Calculated properties

crystal, symmetry, theory, long-wavelength limit of the optical refractive index n∞, electronic dielectric constant, refractive index n (λ = 589 nm), optical birefringence (λ → ∞), double refraction for 589 nm light, optical absorption edge at 1 μm⁻¹ (direct transitions only) [eV]
Ca3Al2P4, No. 15, r²SCAN shifted to the HSE06 gap, 2.76, 7.64, 3.07, 0.130, 0.184, 2.64